Computed values

[r²SCAN+rVV10] Ba2As2Se5 [Cc]: unit cell volume (36 atoms) = 1144 Å³
[PBE+D3(BJ)] tungsten hafnium sulfide WHfS4 [P-3m1]: unit cell volume = 231.6 Å³, number of formula units Z = 2
[r²SCAN+rVV10] C7H5BrO2 [P21/c]: unit cell volume (60 atoms) = 628.2 Å³
[PET-OMat-S (machine-learned potential)] ytterbium orthovanadate [I4_1/amd]: unit cell volume (24 atoms) = 316.5 Å³
[r²SCAN+rVV10] GaAlTe5 [I-4]: unit cell volume (14 atoms) = 442.5 Å³
[r²SCAN+rVV10] cesium nickel tin telluride CsNi27Sn9Te18 [P-6m2]: unit cell volume = 1322 Å³, number of atoms in the cell = 55, volume per atom = 24.04 Å³
[PBE] SrCN3H3 [P6_3/m]: unit cell volume = 186.9 Å³, number of atoms in the cell = 16
[PBE] intermetallic Ru2Mo [C2/c]: unit cell volume = 173.2 Å³, number of atoms in the cell = 12
[PET-MAD-S 1.6 (machine-learned potential)] yttrium iron silicide YFe2Si2 [I4/mmm]: unit cell volume = 147.4 Å³, number of formula units Z = 2
[PBE] cesium silver iodide Cs2AgI3 [Cmc2_1]: unit cell volume = 1267 Å³, number of formula units Z = 4
[HSE06] Hf2Nb2CN2 [Imm2]: unit cell volume (14 atoms) = 178.3 Å³
[HSE06+D3] B19 TiPd: unit cell volume = 58.64 Å³, number of formula units Z = 2, volume per atom = 14.66 Å³